Task: estimate the SevenNet-0+D3(BJ) (machine-learned potential) result for Ca2HFBrCl (I212121) (remark: doubtful: it relaxed to a cell whose proportions differ from the given one's by over 8%).
Answer: conventional cell volume (24 atoms) 426.0 Å³

Q: What does SevenNet-l3i5 (machine-learned potential) give for Li2TaNbSe6 (R-3)?
A: The unit cell volume (hexagonal axes) is 658.2 Å³ and the number of formula units Z is 3.

Task: estimate the r²SCAN result for Pb3SeTe2 (P-3m1).
Answer: unit cell volume (Z = 1) 197.8 Å³

Q: What does r²SCAN give for MgS (magnesium sulfide) (Cmc2_1)?
A: The cell volume V is 180.6 Å³ and the number of formula units Z is 4.

Q: What does r2SCAN+SOC give for YZrZn2 (P4/mmm)?
A: The unit-cell volume is 81.18 Å³ and the number of atoms in the cell is 4.

Q: What does r2SCAN+rVV10 give for BaBr6Hf (P6_3/m)?
A: The unit cell volume (Z = 2) is 560.6 Å³.

Q: What does LDA give for Nb2MoAlC2 (P63mc)?
A: The cell volume V is 151.9 Å³, the number of formula units Z is 2 and the volume per atom is 12.66 Å³.

Q: What does r²SCAN give for Ca6O8Sn (Fm-3m)?
A: The unit cell volume (60 atoms) is 870.6 Å³.